{"compound": "trigonal Ge1 Na1 P1", "space_group": "#156", "method": "SCAN", "volume of the unit cell [Å³]": 64.92, "number of atoms in the cell": 3}
{"compound": "monoclinic I3 Mg1 Tl1", "space_group": "#11", "method": "LDA", "volume of the unit cell [Å³]": 342.4, "number of atoms in the cell": 10}
{"compound": "Cu2SiSe3", "space_group": "Cc", "method": "HSEsol", "volume of the unit cell [Å³]": 486.7, "number of formula units Z": 4}
{"compound": "cubic TiCH", "space_group": "#216", "method": "r2SCAN", "volume of the unit cell [Å³]": 107.4, "number of atoms in the cell": 12}
{"compound": "tetragonal Ge1 Pt4 Si1", "space_group": "#123", "method": "r2SCAN", "volume of the unit cell [Å³]": 96.34, "number of atoms in the cell": 6, "volume per atom [Å³]": 16.06}
{"compound": "monoclinic As4 Ge1 Si1 Zn2", "space_group": "#7", "method": "MACE-MPA-0 (machine-learned potential)", "volume of the unit cell [Å³]": 368.0, "number of atoms in the cell": 16}
{"compound": "monoclinic As7 Ba7 Cs1 Cu4 O32 S1", "space_group": "#6", "method": "r2SCAN+U", "volume of the unit cell (Z = 1) [Å³]": 911.0}
{"compound": "orthorhombic C10H6Cl2O2", "space_group": "#19", "method": "r2SCAN+rVV10", "volume of the unit cell [Å³]": 852.0, "number of formula units Z": 4}
{"compound": "Ba3La6CoCu2", "space_group": "P-31m", "method": "HISS", "volume of the unit cell [Å³]": 493.4, "number of atoms in the cell": 12}
{"compound": "Ge", "method": "PBEsol", "volume of the unit cell [Å³]": 182.5, "number of atoms in the cell": 8}
{"compound": "B2 CdO", "method": "M06-SX", "volume of the unit cell (2 atoms) [Å³]": 24.22, "volume per atom [Å³]": 12.11}
{"compound": "triclinic Al1 Br1 Cl1 I1", "space_group": "#1", "method": "MACE-MPA-0+D3(BJ) (machine-learned potential)", "volume of the unit cell [Å³]": 230.0, "number of formula units Z": 2, "volume per atom [Å³]": 28.75}